Crystal & Space group & Method & Enthalpy of formation [eV per atom] \\
\hline
cubic CaZn$_3$O$_4$ & P$\bar{4}$3m, No. 215 & PBE & -1.75 \\
rhombohedral GaAlAs$_2$ & R$\bar{3}$m, No. 166 & LDA & -0.14 \\